{"formula": "In3AlAs4", "sg": "P1", "xc": "MACE-MPA-0 (machine-learned potential)", "unit-cell volume [Å³]": 224.1, "number of formula units Z": 1}
{"formula": "Ti₅Ru₃Ga₂ intermetallic", "sg": "P3m1, #156", "xc": "DFT-PBEsol", "unit-cell volume (Z = 1) [Å³]": 152.0}